First-principles data

1. tantalum titanium carbide (TaTi5C2) (Pm): PBEsol unit cell volume (Z = 1) 114.4 Å³, volume per atom 14.31 Å³
2. MnCr3P6Te2O24 (P1): r2SCAN+U unit-cell volume (36 atoms) 452.5 Å³
3. cadmium copper oxide (CdCuO2) (P4/mmm): LDA volume of the unit cell 43.70 Å³, number of formula units Z 1
4. intermetallic Hf5MnFe4 (P4/mmm): r2SCAN unit-cell volume 153.2 Å³, number of formula units Z 1
5. RbGeI3 (R3m): r2SCAN+rVV10 volume of the unit cell (hexagonal axes) 1013 Å³, number of formula units Z 3
6. intermetallic AlCu (P4/mmm): PBEsol unit cell volume (Z = 1) 26.15 Å³
7. Nb5Mo (Cmmm): r2SCAN+SOC volume of the conventional unit cell (12 atoms) 210.7 Å³
8. aluminum gallium phosphide (Al3GaP4) (P-43m): PBE volume of the conventional unit cell 167.1 Å³, number of formula units Z 1, volume per atom 20.88 Å³
9. titanium tin oxide (Ti3Sn7O20) (Cmmm): HSE06 unit cell volume 690.0 Å³, number of formula units Z 2
10. SbAl (I41/amd): rev-vdW-DF2 cell volume V (Z = 4) 195.6 Å³
11. intermetallic Li2NiCu3 (R-3m): r2SCAN volume of the conventional unit cell (hexagonal axes, Z = 3) 233.3 Å³
12. ordered Mo0.75W0.25Se3 (P-1): LDA unit cell volume (16 atoms) 343.2 Å³
13. intermetallic LaAg (Pm-3m): revPBE cell volume 56.98 Å³, number of formula units Z 1
14. ilmenite-type lithium metaniobate: optB88-vdW unit cell volume (hexagonal axes, Z = 6) 339.4 Å³
15. HgIn2Se2Te2 (C2): HSE06 volume of the unit cell 462.6 Å³, number of formula units Z 2, volume per atom 33.04 Å³
16. Cs4Mg3Br4Cl6 (I4/mmm): r2SCAN cell volume 1028 Å³, number of formula units Z 2